Simulation summary

r²SCAN + SOC run on Mg2ZnN2 (I4/mmm) (remark: The undoped crystal's own electrons and holes change the coefficient by 10 μV/K or more up to 10¹⁸ per cm³ at 600 K and up to 10¹⁹ at 900 K, and the second set's often at heavier doping and lower temperature too. Those values, of which some even have their sign reversed, hang on the gap, and on giving electrons and holes the same relaxation time. r2SCAN usually makes a gap too narrow. HSE06 gives these bands a gap of 1.33 eV) finished: intrinsic Seebeck coefficient at 600 K = -217 μV/K, intrinsic Seebeck coefficient at 900 K = -138 μV/K
HSE06 + SOC run on Ba2GaSnP (P2_1/m) finished: intrinsic Seebeck coefficient along the direction of highest electrical conductivity at 300 K = 291 μV/K, intrinsic Seebeck coefficient along the direction of highest electrical conductivity at 600 K = 170 μV/K, intrinsic Seebeck coefficient along the direction of highest electrical conductivity at 900 K = 123 μV/K, 300 K undoped thermopower along the axis of second-highest σ = -255 μV/K, 600 K undoped thermopower along the axis of second-highest σ = -158 μV/K, 900 K undoped thermopower along the axis of second-highest σ = -122 μV/K
r²SCAN + SOC run on In2Se3 (Imm2) (remark: The undoped crystal's own electrons and holes change the coefficient by 10 μV/K or more up to 10¹⁸ per cm³ at 600 K and up to 10¹⁹ at 900 K, and the second set's often at heavier doping and lower temperature too. Those values, of which some even have their sign reversed, hang on the gap, and on giving electrons and holes the same relaxation time. r2SCAN usually makes a gap too narrow. HSE06 gives these bands a gap of 1.14 eV) finished: intrinsic Seebeck coefficient at 600 K = -384 μV/K, intrinsic Seebeck coefficient at 900 K = -261 μV/K
r²SCAN + SOC run on IrSbTe (P213) (remark: The undoped crystal's own electrons and holes change the coefficient by 10 μV/K or more up to 10¹⁸ per cm³ at 900 K, and the second set's often at heavier doping and lower temperature too. Those values hang on the gap, and on giving electrons and holes the same relaxation time. r2SCAN usually makes a gap too narrow. HSE06 gives these bands a gap of 1.22 eV) finished: intrinsic Seebeck coefficient at 600 K = 369 μV/K, intrinsic Seebeck coefficient at 900 K = 200 μV/K
r²SCAN + SOC run on Sr4(CN2)N2 (Pnma) (remark: The undoped crystal's own electrons and holes change the coefficient by 10 μV/K or more up to 10¹⁸ per cm³ at 900 K, and the second set's often at heavier doping and lower temperature too. Those values hang on the gap, and on giving electrons and holes the same relaxation time. r2SCAN usually makes a gap too narrow; The holes are so heavy that they may hop rather than move in bands, which the calculation assumes) finished: intrinsic Seebeck coefficient at 900 K = -800 μV/K
r²SCAN + SOC run on ThTe3 (P21/m) (remark: The undoped crystal's own electrons and holes change the coefficient by 10 μV/K or more up to 10¹⁹ per cm³ at 600 K and up to 10²⁰ at 900 K, and the second set's often at heavier doping and lower temperature too. Those values, of which some even have their sign reversed, hang on the gap, and on giving electrons and holes the same relaxation time. r2SCAN usually makes a gap too narrow) finished: intrinsic Seebeck coefficient along the direction of highest electrical conductivity at 300 K = -906 μV/K, intrinsic Seebeck coefficient along the direction of highest electrical conductivity at 600 K = -575 μV/K, intrinsic Seebeck coefficient along the direction of highest electrical conductivity at 900 K = -445 μV/K, 300 K undoped thermopower along the axis of second-highest σ = 913 μV/K, 600 K undoped thermopower along the axis of second-highest σ = 544 μV/K, 900 K undoped thermopower along the axis of second-highest σ = 436 μV/K
r²SCAN + SOC run on InS (P6_3/mmc) finished: a-axis Seebeck coefficient αa (undoped, T = 900 K) = -614 μV/K
HSE06 + SOC run on Bi2O2Se (C2/c) finished: intrinsic Seebeck coefficient along the direction of highest electrical conductivity at 900 K = -496 μV/K, 900 K undoped thermopower along the axis of second-highest σ = -573 μV/K, Seebeck coefficient S of the undoped material at 900 K along the principal axis of lowest conductivity = -501 μV/K
r²SCAN + SOC run on ZnO (P63mc) (remark: The undoped crystal's own electrons and holes change the coefficient by 10 μV/K or more up to 10¹⁸ per cm³ at 900 K, and the second set's often at heavier doping and lower temperature too. Those values hang on the gap, and on giving electrons and holes the same relaxation time. r2SCAN usually makes a gap too narrow) finished: intrinsic Seebeck coefficient at 600 K = -814 μV/K, intrinsic Seebeck coefficient at 900 K = -539 μV/K
r²SCAN + SOC run on TaNiTe5 (Cmcm) (remark: The undoped crystal's own electrons and holes change the coefficient by 10 μV/K or more up to 10²¹ per cm³ at 300 K, up to 10²¹ at 600 K and up to 10²¹ at 900 K, and the second set's often at heavier doping and lower temperature too. Those values, of which some even have their sign reversed, hang on the overlap, and on giving electrons and holes the same relaxation time. r2SCAN can close a real gap. HSE06 gives these bands no gap) finished: a-axis Seebeck coefficient αa (undoped, T = 300 K) = 0 μV/K, a-axis Seebeck coefficient αa (undoped, T = 600 K) = 2 μV/K, a-axis Seebeck coefficient αa (undoped, T = 900 K) = 5 μV/K, Seebeck tensor component Sbb at 300 K without doping = 14 μV/K, Seebeck tensor component Sbb at 600 K without doping = 23 μV/K, Seebeck tensor component Sbb at 900 K without doping = 31 μV/K
HSE06 + SOC run on In3AsS3 (Cm) finished: intrinsic Seebeck coefficient along the direction of highest electrical conductivity at 900 K = -129 μV/K, 900 K undoped thermopower along the axis of second-highest σ = -712 μV/K, Seebeck coefficient S of the undoped material at 900 K along the principal axis of lowest conductivity = -675 μV/K
r²SCAN + SOC run on PtGeSe4 (C2/m) (remark: The undoped crystal's own electrons and holes change the coefficient by 10 μV/K or more up to 10¹⁸ per cm³ at 600 K and up to 10¹⁹ at 900 K, and the second set's often at heavier doping and lower temperature too. Those values hang on the gap, and on giving electrons and holes the same relaxation time. r2SCAN usually makes a gap too narrow. HSE06 gives these bands a gap of 0.94 eV) finished: intrinsic Seebeck coefficient at 600 K = 116 μV/K, intrinsic Seebeck coefficient at 900 K = 89 μV/K
r²SCAN + SOC run on VFeRuAl (F-43m) (remark: The undoped crystal's own electrons and holes change the coefficient by 10 μV/K or more up to 10²⁰ per cm³ at 300 K, up to 10²¹ at 600 K and up to 10²¹ at 900 K, and the second set's often at heavier doping and lower temperature too. Those values, of which some even have their sign reversed, hang on the overlap, and on giving electrons and holes the same relaxation time. HSE06 gives these bands a gap of 0.71 eV) finished: intrinsic Seebeck coefficient at 300 K = -3 μV/K, intrinsic Seebeck coefficient at 600 K = -8 μV/K, intrinsic Seebeck coefficient at 900 K = -6 μV/K
r²SCAN + SOC run on ordered W0.75Mo0.25S2 (P-6m2) (remark: The undoped crystal's own electrons and holes change the coefficient by 10 μV/K or more up to 10¹⁸ per cm³ at 900 K, and the second set's often at heavier doping and lower temperature too. Those values hang on the gap, and on giving electrons and holes the same relaxation time. r2SCAN usually makes a gap too narrow) finished: a-axis Seebeck coefficient αa (undoped, T = 600 K) = -107 μV/K, a-axis Seebeck coefficient αa (undoped, T = 900 K) = -46 μV/K
HSE06 + SOC run on AgSnAsTe3 (P2_1/m) finished: intrinsic Seebeck coefficient along the direction of highest electrical conductivity at 300 K = 404 μV/K, intrinsic Seebeck coefficient along the direction of highest electrical conductivity at 600 K = 158 μV/K, intrinsic Seebeck coefficient along the direction of highest electrical conductivity at 900 K = 58 μV/K, 300 K undoped thermopower along the axis of second-highest σ = -570 μV/K, 600 K undoped thermopower along the axis of second-highest σ = -359 μV/K, 900 K undoped thermopower along the axis of second-highest σ = -273 μV/K
HSE06 + SOC run on LiSrSb (Pnma) finished: a-axis Seebeck coefficient αa (undoped, T = 600 K) = 540 μV/K, a-axis Seebeck coefficient αa (undoped, T = 900 K) = 334 μV/K, Seebeck tensor component Sbb at 600 K without doping = -449 μV/K, Seebeck tensor component Sbb at 900 K without doping = -281 μV/K, Seebeck coefficient along c at zero doping and T = 600 K = 344 μV/K, Seebeck coefficient along c at zero doping and T = 900 K = 152 μV/K
r²SCAN + SOC run on TiSe3 (P2_1/m) (remark: The undoped crystal's own electrons and holes change the coefficient by 10 μV/K or more up to 10¹⁹ per cm³ at 300 K, up to 10²⁰ at 600 K and up to 10²⁰ at 900 K, and the second set's often at heavier doping and lower temperature too. Those values, of which some even have their sign reversed, hang on the gap, and on giving electrons and holes the same relaxation time. r2SCAN usually makes a gap too narrow. HSE06 gives these bands a gap of 0.46 eV) finished: intrinsic Seebeck coefficient at 300 K = -135 μV/K, intrinsic Seebeck coefficient at 600 K = -132 μV/K, intrinsic Seebeck coefficient at 900 K = -120 μV/K
r²SCAN + SOC run on Sb2SeS2 (Pnma) (remark: The undoped crystal's own electrons and holes change the coefficient by 10 μV/K or more up to 10¹⁸ per cm³ at 600 K and up to 10¹⁹ at 900 K, and the second set's often at heavier doping and lower temperature too. Those values, of which some even have their sign reversed, hang on the gap, and on giving electrons and holes the same relaxation time. r2SCAN usually makes a gap too narrow. HSE06 gives these bands a gap of 0.73 eV) finished: intrinsic Seebeck coefficient at 300 K = 115 μV/K, intrinsic Seebeck coefficient at 600 K = -21 μV/K, intrinsic Seebeck coefficient at 900 K = -75 μV/K
HSE06 + SOC run on La2BiCuS5 (Pnma) finished: a-axis Seebeck coefficient αa (undoped, T = 900 K) = 350 μV/K, Seebeck tensor component Sbb at 900 K without doping = -554 μV/K, Seebeck coefficient along c at zero doping and T = 900 K = 324 μV/K
r²SCAN + SOC run on KAg2PS4 (I-42m) finished: a-axis Seebeck coefficient αa (undoped, T = 900 K) = -446 μV/K, Seebeck coefficient along c at zero doping and T = 900 K = -330 μV/K
r²SCAN + SOC run on HfAl4C4 (P-3m1) (remark: The undoped crystal's own electrons and holes change the coefficient by 10 μV/K or more up to 10²¹ per cm³ at 300 K, up to 10²¹ at 600 K and up to 10²¹ at 900 K, and the second set's often at heavier doping and lower temperature too. Those values, of which some even have their sign reversed, hang on the overlap, and on giving electrons and holes the same relaxation time. r2SCAN can close a real gap) finished: intrinsic Seebeck coefficient at 300 K = 1 μV/K, intrinsic Seebeck coefficient at 600 K = 0 μV/K
r²SCAN + SOC run on ordered Sn0.5Ge0.5S (Pmc2_1) (remark: The undoped crystal's own electrons and holes change the coefficient by 10 μV/K or more up to 10¹⁸ per cm³ at 900 K, and the second set's often at heavier doping and lower temperature too. Those values hang on the gap, and on giving electrons and holes the same relaxation time. r2SCAN usually makes a gap too narrow. HSE06 gives these bands a gap of 1.28 eV) finished: intrinsic Seebeck coefficient at 600 K = -200 μV/K, intrinsic Seebeck coefficient at 900 K = -211 μV/K
r²SCAN + SOC run on PdTeI2 (P-1) (remark: The undoped crystal's own electrons and holes change the coefficient by 10 μV/K or more up to 10¹⁸ per cm³ at 300 K, up to 10²⁰ at 600 K and up to 10²⁰ at 900 K, and the second set's often at heavier doping and lower temperature too. Those values, of which some even have their sign reversed, hang on the gap, and on giving electrons and holes the same relaxation time. r2SCAN usually makes a gap too narrow. HSE06 gives these bands a gap of 0.49 eV) finished: Seebeck coefficient S of the undoped material at 300 K along the principal axis of lowest conductivity = -76 μV/K, Seebeck coefficient S of the undoped material at 600 K along the principal axis of lowest conductivity = -68 μV/K, Seebeck coefficient S of the undoped material at 900 K along the principal axis of lowest conductivity = -79 μV/K
r²SCAN + SOC run on BaCaMgP2 (Cmc2_1) (remark: The undoped crystal's own electrons and holes change the coefficient by 10 μV/K or more up to 10¹⁸ per cm³ at 900 K, and the second set's often at heavier doping and lower temperature too. Those values hang on the gap, and on giving electrons and holes the same relaxation time. r2SCAN usually makes a gap too narrow. HSE06 gives these bands a gap of 1.38 eV) finished: intrinsic Seebeck coefficient at 600 K = -237 μV/K, intrinsic Seebeck coefficient at 900 K = -194 μV/K
HSE06 + SOC run on Ba2Ca2Bi2Se (I4/mmm) finished: a-axis Seebeck coefficient αa (undoped, T = 300 K) = 16 μV/K, Seebeck coefficient along c at zero doping and T = 600 K = 301 μV/K, Seebeck coefficient along c at zero doping and T = 900 K = 262 μV/K
HSE06 + SOC run on Sr4AsNTe (Cmcm) finished: a-axis Seebeck coefficient αa (undoped, T = 600 K) = -229 μV/K, a-axis Seebeck coefficient αa (undoped, T = 900 K) = -151 μV/K, Seebeck tensor component Sbb at 600 K without doping = -380 μV/K, Seebeck tensor component Sbb at 900 K without doping = -332 μV/K, Seebeck coefficient along c at zero doping and T = 600 K = -236 μV/K, Seebeck coefficient along c at zero doping and T = 900 K = -146 μV/K
HSE06 + SOC run on wurtzstannite Cu2HgGeS4 finished: intrinsic Seebeck coefficient at 900 K = -479 μV/K
r²SCAN + SOC run on Cd2Sn2As3P (C2) (remark: The undoped crystal's own electrons and holes change the coefficient by 10 μV/K or more up to 10¹⁸ per cm³ at 300 K, up to 10¹⁹ at 600 K and up to 10¹⁹ at 900 K, and the second set's often at heavier doping and lower temperature too. Those values, of which some even have their sign reversed, hang on the gap, and on giving electrons and holes the same relaxation time. r2SCAN usually makes a gap too narrow. HSE06 gives these bands a gap of 0.50 eV) finished: Seebeck coefficient S of the undoped material at 300 K along the principal axis of lowest conductivity = -229 μV/K, Seebeck coefficient S of the undoped material at 600 K along the principal axis of lowest conductivity = -125 μV/K, Seebeck coefficient S of the undoped material at 900 K along the principal axis of lowest conductivity = -90 μV/K
r²SCAN + SOC run on CsCu2Sc3Te6 (C2/m) (remark: The undoped crystal's own electrons and holes change the coefficient by 10 μV/K or more up to 10¹⁹ per cm³ at 300 K, up to 10¹⁹ at 600 K and up to 10²⁰ at 900 K, and the second set's often at heavier doping and lower temperature too. Those values hang on the gap, and on giving electrons and holes the same relaxation time. r2SCAN usually makes a gap too narrow. HSE06 gives these bands a gap of 0.47 eV) finished: Seebeck coefficient S of the undoped material at 300 K along the principal axis of lowest conductivity = 43 μV/K, Seebeck coefficient S of the undoped material at 600 K along the principal axis of lowest conductivity = 43 μV/K, Seebeck coefficient S of the undoped material at 900 K along the principal axis of lowest conductivity = 62 μV/K
HSE06 + SOC run on AsSe2 (C2/m) finished: intrinsic Seebeck coefficient along the direction of highest electrical conductivity at 600 K = -71 μV/K, intrinsic Seebeck coefficient along the direction of highest electrical conductivity at 900 K = -11 μV/K, 600 K undoped thermopower along the axis of second-highest σ = -295 μV/K, 900 K undoped thermopower along the axis of second-highest σ = -123 μV/K, Seebeck coefficient S of the undoped material at 600 K along the principal axis of lowest conductivity = -548 μV/K, Seebeck coefficient S of the undoped material at 900 K along the principal axis of lowest conductivity = -393 μV/K
HSE06 + SOC run on CdIn2Se4 (I-42m) finished: a-axis Seebeck coefficient αa (undoped, T = 900 K) = -586 μV/K, Seebeck coefficient along c at zero doping and T = 900 K = -634 μV/K
r²SCAN + SOC run on Ag2CdSiSe2S2 (C2) (remark: The undoped crystal's own electrons and holes change the coefficient by 10 μV/K or more up to 10¹⁸ per cm³ at 900 K, and the second set's often at heavier doping and lower temperature too. Those values hang on the gap, and on giving electrons and holes the same relaxation time. r2SCAN usually makes a gap too narrow. HSE06 gives these bands a gap of 1.70 eV) finished: intrinsic Seebeck coefficient at 600 K = -654 μV/K, intrinsic Seebeck coefficient at 900 K = -454 μV/K